Simulation summary

Formula  Symmetry  Theory  Result
AsRh₂Sb  Pmn2₁  r²SCAN  mean Bader charge on rhodium atoms -0.28 e; mean Bader charge on antimony atoms 0.52 e; mean Bader charge on arsenic atoms 0.04 e
P63/mmc GaS(0001) on Fdd2 PdF4(100)  -  r2SCAN+rVV10  work of separation 0.50 J m-2; shortest nearest-neighbor distance across the interface 2.62 Å
Mg2Ti3O8  C2/m  r²SCAN  Ti 3d PDOS per atom integrated over occupied states 2.0; barycentre of the filled part of the Ti 3d band referenced to the valence band edge Ev -3.18 eV; O 2p PDOS per atom integrated over occupied states 5.0; barycentre of the filled part of the O 2p band referenced to the valence band edge Ev -2.32 eV
N₄SSr₈  F4̄3m  r2SCAN+rVV10  main component Vzz of the EFG tensor at N -0.77 ×10²¹ V/m²; N quadrupolar asymmetry parameter ηQ 0.00; N quadrupolar coupling constant CQ (absolute value) 0.379 MHz; max. NQR freq. (N) 0.284 MHz; main component Vzz of the EFG tensor at S 0.00 ×10²¹ V/m²